Simulation summary

compound, space group, method, remark, result
Fe2Mn3Ge3O12 garnet, -, r2SCAN+U, -, net magnetic moment 5.0 μB per formula unit
Tb4Ba3O9, No. 155, DFT-r2SCAN, 4f moments left out, net magnetic moment per f.u. 0.00 μ_B